Computed values

crystal & symmetry & method & remark & E_form [eV atom⁻¹] \\
\hline
ordered Si0.75Ge0.25 & C2/m & r2SCAN meta-GGA & - & 0.02 \\
Fe3Co5 & R-3m & r2SCAN meta-GGA & - & -0.15 \\
Zr6ZnO & P-1 & r2SCAN meta-GGA & - & -0.76 \\
LiMnAsO & Pmma & DFT-LDA & doubtful: it includes the strain energy of another functional's geometry & -1.21 \\
InVO4-I & - & WC & doubtful: it includes the strain energy of another functional's geometry & -2.09 \\
Ba2EuSbO6 & Fm-3m & r2SCAN meta-GGA & - & -2.74 \\
BPN3H9 & P21/c & r2SCAN+rVV10 & - & -0.33 \\
Ca5BiPO2 & Cm & r2SCAN meta-GGA & - & -2.01 \\
MnO3 & Ama2 & r2SCAN meta-GGA & - & -1.13 \\
Ca2ZnAsP & Cmc21 & r2SCAN meta-GGA & - & -1.16 \\
CuVO3 & R-3c & r2SCAN meta-GGA & - & -1.80 \\
ScPd3Ga2 & P63/mmc & r2SCAN meta-GGA & - & -0.82 \\